Calculated properties

Calculations on p-type conduction in monoclinic Ba6TeSe3S2 [C2/m, No. 12] with r2SCAN with spin–orbit coupling yield a thermopower S with 1e+18 carriers/cm³ at 600 K of 564 μV K⁻¹, a thermopower S with 1e+19 carriers/cm³ at 600 K of 367 μV K⁻¹, a thermopower S with 1e+20 carriers/cm³ at 600 K of 182 μV K⁻¹ and a thermopower S with 1e+21 carriers/cm³ at 600 K of 71 μV K⁻¹.

With PET-OMat-S (machine-learned potential), we obtain for tetragonal Al2Mg2Ca [I4/mmm, No. 139] a lowest optical phonon frequency at Γ (imaginary shown as negative) of 122.7 1/cm.

Calculations on rhombohedral In4ZnPd2 [R-3m, No. 166] with r²SCAN yield a G-modulus of 17.0 GPa, a modulus of elasticity of 47.3 GPa, a Poisson's ratio (μ) of 0.39, a density of 8.19 g/cm³, a bulk modulus under hydrostatic loading of 73.1 GPa and a Ranganathan–Ostoja-Starzewski anisotropy index of 1.3.

With r²SCAN, we obtain for orthorhombic Zn9Ir2Y3 [Immm, No. 71] an imaginary part of the interband dielectric function at 0.5 eV of 96, an imaginary part of the interband dielectric function at 0.75 eV of 54, an imaginary part of the interband dielectric function at 1 eV of 41, an imaginary part of the interband dielectric function at 1.25 eV of 34, an imaginary part of the interband dielectric function at 1.5 eV of 27 and an imaginary part of the interband dielectric function at 2 eV of 15.

Calculations on monoclinic Ba2Te2O5 [Pm, No. 6] with r²SCAN yield a Raman shift Δν̃ of the most intense peak of 631 1/cm, a percent area of the most intense Raman band of 25, a scattering efficiency of the most intense Raman band of 380 ×10⁻⁹ per cm per sr, a combined scattering efficiency of all Raman-active modes of 1500 ×10⁻⁹ per cm per sr and a mean ε∞ of 3.92.

With r2SCAN+U, we obtain for CsTl2PuBr6 [P21/c] an occupation n_5f per Pu atom of 5.3, an occupied Pu 5f band centre relative to the VBM of -0.59 eV, an occupation n_4p per Br atom of 5.4 and an occupied Br 4p band centre relative to the VBM of -1.95 eV.

With r²SCAN, we obtain for hexagonal Sn3Pt2Sc3 [P-62m, No. 189] a volume of 20.4 A^3/atom.

Calculations on In2SnSe [I-42d] with GW (G0W0 from HSE06) yield a theoretical direct gap Eg^dir of 0.12 eV, a quasiparticle renormalization factor Z at the VBM of 0.73 and a quasiparticle residue at the bottom of the conduction band of 0.75.

Calculations on Nb2C [Pnma] (at 300 K) with r²SCAN yield a median phonon group velocity (heat-carrying modes, minimum-κ direction) of 2.1 km s⁻¹ and a median heat-carrier lifetime in the least thermally conductive direction of 58 ps.

Calculations on cubic Co2ZnTe4 [Fd-3m, No. 227] (at 600 K) with r²SCAN yield a third-order force as a percentage of the second-order force for classical thermal displacements of 23, a percent of heat-carrying phonon scattering due to four-phonon processes of 8 and a percent of lattice heat conduction due to interband phonon tunneling of 4.

With HSE06+BSE, we obtain for hexagonal PdBaO3 [P6322, No. 182] an E_opt (first bright exciton) of 3.116 eV.

Calculations on monoclinic Bi4Ti3O12 (bismuth titanate) [Cc, No. 9] with r²SCAN yield an E_f of -2.29 eV/atom.